Computed values

Q: What does PET-OMat-S (machine-learned potential) give for In2GaAlAs4 (space group P3m1)?
A: The volume of the unit cell is 212.9 Å³ and the number of formula units Z is 1.

Q: What does HSE06 give for Pb5Si3 (space group Cm)?
A: The unit cell volume is 518.3 Å³ and the number of atoms in the cell is 16.

Q: What does r2SCAN+rVV10 give for TcSn$_{3}$AlHg$_{4}$Ag$_{7}$Te$_{8}$Se$_{8}$ (space group P1, #1)?
A: The conventional cell volume is 916.5 Å³ and the number of formula units Z is 1.

Q: What does r2SCAN give for Ga$_{12}$AgSc$_{4}$ (space group Im$\bar{3}$m, #229)?
A: The unit cell volume (34 atoms) is 590.6 Å³ and the volume per atom is 17.37 Å³.

Task: estimate the HSEsol result for AlInTe$_{2}$ (space group C2/m, #12).
Answer: unit cell volume 220.9 Å³ and number of formula units Z 2

Q: What does PBE+U give for TlCr$_{2}$O$_{5}$ (space group Pmn2$_{1}$, #31)?
A: The unit cell volume (16 atoms) is 277.3 Å³ and the volume per atom is 17.33 Å³.

Task: estimate the r2SCAN result for Ga$_{2}$Fe$_{3}$Mn$_{4}$ (space group P$\bar{1}$, #2).
Answer: conventional cell volume 240.5 Å³ and number of atoms in the cell 18

Q: What does r2SCAN give for AlIn$_{3}$ScN$_{5}$ (space group Imm2, #44)?
A: The conventional cell volume is 284.1 Å³ and the number of formula units Z is 2.

Task: estimate the r2SCAN+rVV10 result for Mg$_{2}$GeO$_{4}$ (space group Imma, #74).
Answer: volume of the unit cell 569.5 Å³, number of atoms in the cell 56 and volume per atom 10.17 Å³

Task: estimate the PBE+D3(BJ) result for Hg$_{2}$SSe (space group R3m, #160).
Answer: volume of the unit cell (hexagonal axes) 333.4 Å³ and number of formula units Z 3

Q: What does r2SCAN+rVV10 give for InMn$_{4}$Ti (space group F$\bar{4}$3m, #216) (remark: doubtful)?
A: The volume of the unit cell is 396.4 Å³ and the number of formula units Z is 4.

Task: estimate the r2SCAN result for MoW3Cr9 (space group R3m).
Answer: volume of the conventional unit cell (hexagonal axes, 39 atoms) 501.3 Å³

Q: What does SCAN give for rock-salt GeS (space group Fm-3m)?
A: The unit cell volume (8 atoms) is 156.0 Å³.

Task: estimate the r2SCAN result for Ta$_{2}$HfC$_{2}$ (space group R$\bar{3}$m, #166).
Answer: conventional cell volume (hexagonal axes, Z = 3) 198.9 Å³ and volume per atom 13.26 Å³

Q: What does MACE-MPA-0 (machine-learned potential) give for ZrHfNiCo$_{3}$Si$_{4}$ (space group P2, #3)?
A: The cell volume V (Z = 1) is 135.7 Å³.

Task: estimate the PBE+U result for GdPt3In5Ga (space group Pmmn).
Answer: unit cell volume 434.0 Å³, number of formula units Z 2 and volume per atom 21.70 Å³